LiZnGe₃ (space group Pmc2₁), temperature: 1200, phases: melt / r2SCAN / liquid density at 1200 K from ab initio molecular dynamics 4.57 g/cm^3 / electronic density of states at the Fermi level of the liquid at 1200 K from ab initio molecular dynamics 0.35 per eV and atom